First-principles data

With DFT (PBEsol), we obtain for perovskite rubidium manganese fluoride a conventional cell volume of 74.50 Å³ and a number of formula units Z of 1.

Calculations on Cs2S2 [P63/mmc] with r2SCAN+rVV10 yield a conventional cell volume of 282.7 Å³ and a number of atoms in the cell of 8.

Calculations on NiZnAs [F-43m] with revTPSS yield a conventional cell volume of 175.0 Å³, a number of formula units Z of 4 and a volume per atom of 14.58 Å³.

Calculations on Ge$_2$SbScTe$_5$ [P3m1, #156] with vdW-DF-C09 yield a conventional cell volume (9 atoms) of 261.4 Å³.